Computed values

## BaIrGe₃ (I4mm, No. 107)
r2SCAN with the coupling to phonons results
γ (r2SCAN): 5.43 mJ/(mol K²)

## PmZn₃ (P6₃/mmc, No. 194)
r2SCAN with the coupling to phonons results
γ (r2SCAN): 8.64 mJ/(mol K²)